Within r²SCAN+U, FeVSbO6 (P42nm) is found to have a cell volume per atom of 11 Å³ per atom.
Au2TiMg (Pmmm) was studied in r2SCAN meta-GGA, where its Ti 3d PDOS at E_F (states/eV/Ti atom) equals 1.17 and its Au 5d PDOS at E_F (states/eV/Au atom) equals 0.089.